Calculated properties

Calculations on C12H24N2S2 (P-1) (at 3 GPa) with r2SCAN+D3(BJ) yield a maximum first-shell S–neighbour separation r$_{max}$ of 1.665 Å and a relative volume variation of -14.39 %. Calculations on BiIn$_{2}$S$_{4}$ (Imma) (+3% uniaxial strain along [010]) with DFT (r2SCAN) yield a maximum first-shell S–neighbour separation r$_{max}$ of 2.835 Å and an avg. transverse strain ε$_{T}$ of -1.380 %.